First-principles data

r2SCAN + SOC gives the lithium calcium chromium fluoride LiCaCrF6 [P312, trigonal] a Cr orbital moment for magnetization along the c axis of -0.026 μB and an orbital magnetic moment of chromium with spins along [1 −1 0] of -0.026 μB.
r2SCAN gives the Hf-Ta-Co compound HfTa3Co2 [Fmm2, orthorhombic] an elastic stiffness constant C44 of 48.4 GPa, an elastic stiffness constant C55 of 53.8 GPa and an elastic stiffness constant C66 of 66.4 GPa.
r2SCAN gives SrRhRuO6 [P312] (at 300 K) a lattice thermal conductivity along the a axis within a single 100 nm grain of 5.4 W/(m·K), a single-grain lattice thermal conductivity κl (b axis, 100 nm grain) of 5.4 W/(m·K) and a single-grain lattice thermal conductivity κl (c axis, 100 nm grain) of 2.1 W/(m·K).
r2SCAN+rVV10 with HSE06 band edges gives the germanium vacancy in Ge2S3 [Pnma, orthorhombic] (4c position, (x, y, z) = (0.05, 0.25, 0.16), growth chemical potentials minimizing the defect's E_form) (remark: further charges may be stable) a formation energy with the Fermi level at midgap of 1.84 eV.
r2SCAN gives Cu2ZnSnSe3S [Cm] a DOS at EF of 0.002 per eV per atom.
r2SCAN gives the Sr-Y-Pt compound SrYPt10 [Pmmm, orthorhombic] an yttrium 4d occupation number per atom of 1.8, an occupied Y 4d band centre relative to EF of -3.28 eV, a platinum 5d occupation number per atom of 9.0 and an occupied Pt 5d band centre relative to EF of -3.32 eV.
r2SCAN predicts that Cd2HfTiO6 [R3] (-3% uniaxial strain along [0001]) has a volume of 12.3 Å3/atom.
r2SCAN+rVV10 gives Tl5SrTiNbSe8 (010) [Pc, monoclinic] a surface energy per unit area of 0.29 J m-2.
HISS predicts that L12 CrPt3 (311) [Pm-3m, cubic] (d_slab = 3.5 Å) has an average DOS within approximately ±0.2 eV of the Fermi level of 0.379 states/eV per atom and a spin polarization near the Fermi level of 34.08 %.
a learned potential gives glassy SiO2-Sc2O3 (molar ratio 97.4:2.6) a density ρ of 2.204 g/cm3, an atomic density (N) of 65.234 atoms/nm³ and a mean coordination of the cations of 4.039.
r2SCAN with HSE06 band edges gives Cu vacancy in Cu2S [P43212] (in the growth that favours it most) a formation energy with the Fermi level at midgap of 0.25 eV.
HSE06+D3(BJ) predicts that the indium tin telluride InSnTe3 [P-31m, trigonal] has a calculated band-gap energy of 0.43 eV.
r2SCAN+rVV10 predicts that the Sr-Yb-Cd-Bi compound SrYbCd2Bi4 [I4mm, tetragonal] has an E_f of -0.54 eV atom⁻¹.
r2SCAN gives DyZnGa [P63/mmc] an electric field gradient (EFG) Vzz at zinc nuclei of 7.36 ×10²¹ V/m², a η of the EFG at Zn of 0.00, a Zn quadrupolar coupling constant CQ (absolute value) of 21.7 MHz, a max. NQR freq. (Zn) of 6.51 MHz, an electric field gradient (EFG) Vzz at gallium nuclei of 4.28 ×10²¹ V/m² and a η of the EFG at Ga of 0.00.
r2SCAN+rVV10 predicts that tetragonal BaNb7O9(001) on cubic ScPdSb(100) has a minimum distance across the interface d_min of 2.22 Å and an interface dipole of -1.00 eV.
r2SCAN predicts that the calcium palladium phosphide CaPd2P2 [P4/nmm, tetragonal] has a calculated band-gap energy of 0.00 eV. In the lab, CaPd2P2 (ThCr2Si2 type, I4/mmm) shows a band gap of 0 eV (a metal, no gap).
r2SCAN+rVV10 with HSE06 band edges gives P63/mmc MgMoN2(0001) on P42/mnm MgF2(110) a valence-band edge of MgMoN2 above that of MgF2 of 8.23 eV and a conduction-band edge of MgMoN2 above that of MgF2 of -0.127 eV.
r2SCAN predicts that the lithium magnesium ruthenium oxide Li2MgRuO4 [P2/m, monoclinic] has a ⟨V_Bader⟩(Li) of 3.0 Å^3, a ⟨V_Bader⟩(Mg) of 4.4 Å^3, a ⟨V_Bader⟩(Ru) of 10.7 Å^3 and a ⟨V_Bader⟩(O) of 13.2 Å^3.
strained cells' stresses (r2SCAN+rVV10) predicts that hexagonal GST124 [R-3m, rhombohedral] (temperature: 600, bands: hse06, carriers: holes, doping: 19) has a P-wave modulus M as provided to AMSET of 64 GPa.
r2SCAN gives the nickel boride Ni5B2 [C2/c, monoclinic] a bulk modulus K of 249 GPa.
r2SCAN predicts that Pd2Ge [P4/nmm] has a palladium 4d occupation number per atom of 9.3, an occupied Pd 4d band centre relative to EF of -3.64 eV, a germanium 4s occupation number per atom of 1.5, an occupied Ge 4s band centre relative to EF of -9.50 eV, a germanium 4p occupation number per atom of 2.7 and an occupied Ge 4p band centre relative to EF of -4.45 eV.
SG4 gives the Sr-Cu-Bi compound SrCuBi [P-6m2, hexagonal] an average DOS within approximately ±0.4 eV of the Fermi level of 0.290 states/eV per atom.
r2SCAN gives the Mg-In compound Mg3In4 [Cmmm, orthorhombic] an elastic stiffness constant C11 of 69.2 GPa, an elastic stiffness constant C12 of 32.7 GPa, an elastic stiffness constant C13 of 33.8 GPa, an elastic stiffness constant C22 of 86.9 GPa, an elastic stiffness constant C23 of 27.8 GPa and an elastic stiffness constant C33 of 75.1 GPa.
r2SCAN+rVV10 with HSE06 band edges gives Ti on Ta's site in Ta2PdS6 [C2/m] (in the growth that favours it most) a ΔEf(q = 0) with the Fermi energy at the VBM of 0.66 eV and a ΔEf(q = -1) with the Fermi energy at the VBM of 0.67 eV.